NdMg2Pd9 (P4/mmm), neutral magnesium vacancy, Mg-rich by r²SCAN -> unrelaxed defect formation energy 3.21 eV, change in the non-4f part of the net moment 0.0 μB
Sr2BiAlS5 (Cmc21) by r²SCAN -> mean onsite force constant of the strontium atoms 67 N/m, mean onsite force constant of the bismuth atoms 120 N/m, mean onsite force constant of the aluminum atoms 192 N/m, mean onsite force constant of the sulfur atoms 101 N/m